Calculated properties

According to HSE, rutile SnO2 (+1.6% strain along [110], no Poisson relaxation) has a computed smallest direct gap of 2.764 eV, an energy relative to the unstrained cell of 3.883 meV/atom and a uniaxial stress, positive in tension of 6.325 GPa. In the lab, unstrained SnO2 (P42/mnm) shows a band gap of 3.5 eV (approximate).
According to HSE03, a (010) film of FePd5 (about 11 Å thick, with Pt for the outermost Pd) has a computed band gap of 0.00 eV.
According to r2SCAN+rVV10 with HSE06 band edges, a Li substitutional on Sr (Li_Sr) in ordered Sr0.25Ca0.75Te (space group Cmmm) (remark: further charges may be stable) has a transition level above valence band (0/-1) of 0.16 eV and a transition level below conduction band (0/-1) of 2.15 eV.
According to HSE, PbCd5O2(OH)6F4 (space group P1) has a computed band gap of 2.37 eV.
According to r²SCAN, AgAlSiTeSe3 (space group P1) has an energy of formation of -0.54 eV per atom.
At the PET-OMat-S (machine-learned potential) level, Mo3Cu (space group Pm-3n) shows a shear modulus (Hill average) of 50.43 GPa, a Young's modulus (Hill average) of 139.5 GPa, an elastic constant C11 of 317.2 GPa, an elastic constant C12 of 139.8 GPa, an elastic constant C44 of 33.91 GPa and a Poisson's ratio (Hill average) of 0.383.
According to r2SCAN+rVV10, AlSe (space group P-6m2) has a nearest neighbours (Al–Se) of 2.45 Å.
According to r2SCAN+rVV10 shifted to the HSE06 gap, C20H28N6O6 (space group P-1) has a refractive index at long wavelengths of 1.68, an electronic permittivity of 2.82, a refractive index at 589 nm of 1.71, a birefringence at long wavelengths of 0.286, a birefringence at 589 nm of 0.314 and a Abbe number of 33.